Calculated properties

| compound | space group | system | functional | result |
|---|---|---|---|---|
| MgPdSi | #216 | - | r2SCAN meta-GGA | least plasma energy over polarisations 7.79 eV; share of sunlight that a flat surface absorbs 17 %; plasmonic quality −ε1/ε2 at 633 nm 4.50; reflectance at 633 nm 90 %; transmittance of daylight through a film 10 nm thick 64 % |
| Ba5Ac2Nb16O40 | #6 | wavelength: 555, thickness: 200 | r2SCAN meta-GGA | least plasma energy over polarisations 0.77 eV; ratio of the second-greatest to the greatest of the three principal plasma energies 0.33; width of the clear window above the lowest plasmon 0.00 eV; reflectance at 555 nm 13 %; plasmonic quality −ε1/ε2 at 555 nm 0.00; lightness L* 45 |
| HgTaS2 | #194 | - | r2SCAN+rVV10 | least plasma energy over polarisations 1.72 eV; share of sunlight that a flat surface absorbs 59 %; plasmonic quality −ε1/ε2 at 633 nm 0.00; reflectance at 633 nm 26 % |